With r²SCAN, we obtain for CsCl-type RuSc a unit cell volume of 32.75 Å³, a number of atoms in the cell of 2 and a volume per atom of 16.37 Å³. With r²SCAN, we obtain for BaHfN$_{2}$ (space group P4/nmm) a unit cell volume of 143.4 Å³ and a number of atoms in the cell of 8. With LDA, we obtain for Al$_{2}$RuTi (space group I-4m2) a unit-cell volume of 110.8 Å³ and a number of atoms in the cell of 8. Calculations on S$_{2}$Se (space group C2) with optB88-vdW yield a unit cell volume (6 atoms) of 149.0 Å³ and a volume per atom of 24.83 Å³. With r2SCAN+rVV10, we obtain for BrI$_{3}$Na$_{4}$ (space group P2/c) a unit-cell volume of 495.5 Å³, a number of formula units Z of 2 and a volume per atom of 30.97 Å³. Calculations on Ge$_{6}$Pb$_{2}$Si$_{3}$Sn (space group P31m) with r²SCAN yield a cell volume V of 309.3 Å³, a number of formula units Z of 1 and a volume per atom of 25.77 Å³. Calculations on AlGeInTe$_{3}$ (space group P3m1) with r²SCAN yield a unit cell volume (6 atoms) of 169.0 Å³ and a volume per atom of 28.17 Å³. With GGA-PBEsol, we obtain for B2 AgMg (space group Pm-3m) a cell volume V of 35.39 Å³ and a number of formula units Z of 1. Calculations on MoW3Rh8 (space group P-1) with r²SCAN yield a conventional cell volume of 341.8 Å³ and a number of formula units Z of 2. Calculations on rhodochrosite (CMnO3) with HSE yield a conventional cell volume (hexagonal axes) of 311.1 Å³, a number of atoms in the cell of 30 and a volume per atom of 10.37 Å³. With r²SCAN, we obtain for CsTl(NO3)2 (space group P-6m2) a unit-cell volume (10 atoms) of 181.6 Å³. Calculations on LiCoCrF6 (space group P42nm) with r²SCAN yield a unit cell volume of 193.9 Å³ and a number of formula units Z of 2. With r²SCAN, we obtain for Ge$_{3}$La$_{2}$Zn (space group Imm2) a unit cell volume of 280.1 Å³, a number of atoms in the cell of 12 and a volume per atom of 23.34 Å³. Calculations on AsPd$_{5}$Ta (space group P4/mmm) with r²SCAN yield a volume of the conventional unit cell (Z = 1) of 111.8 Å³. With GGA-PBEsol, we obtain for Ga$_{4}$In$_{3}$P$_{7}$ (space group R3m) a unit cell volume (hexagonal axes) of 937.3 Å³ and a number of formula units Z of 3. Calculations on AgGa$_{2}$MnTe$_{4}$ (space group I-42m) with PET-OMat-S (machine-learned potential) yield a volume of the unit cell of 509.1 Å³ and a number of formula units Z of 2. With PET-MAD-S 1.6 (machine-learned potential), we obtain for Al$_{2}$HfO$_{6}$Pb (space group I-42m) a volume of the unit cell (20 atoms) of 206.6 Å³ and a volume per atom of 10.33 Å³. With MACE-MPA-0 (machine-learned potential), we obtain for BaMgC2O6 (space group R-3m) a unit cell volume (hexagonal axes, Z = 3) of 383.1 Å³ and a volume per atom of 12.77 Å³. With PET-OMAD-S (machine-learned potential), we obtain for InLa$_{2}$ (space group P6$_{3}$/mmc) a cell volume V (Z = 2) of 184.9 Å³. With r2SCAN+D4, we obtain for BiTe$_{3}$Zr$_{4}$ (space group P-6m2) a volume of the conventional unit cell (8 atoms) of 196.6 Å³ and a volume per atom of 24.57 Å³. Calculations on InAl2PAs2 (space group Imm2) with PET-OMat-S (machine-learned potential) yield a volume of the unit cell (Z = 2) of 292.8 Å³. Calculations on Bi$_{2}$PdPtTm$_{2}$ (space group P-4m2) with GGA-PBEsol yield a volume of the conventional unit cell (Z = 1) of 147.2 Å³ and a volume per atom of 24.54 Å³. Calculations on Cl$_{6}$InKNaRb (space group F-43m) with r²SCAN yield a cell volume V (40 atoms) of 1123 Å³. With r²SCAN, we obtain for CoCu$_{4}$Ti$_{3}$ (space group P4mm) a conventional cell volume of 104.7 Å³ and a number of formula units Z of 1.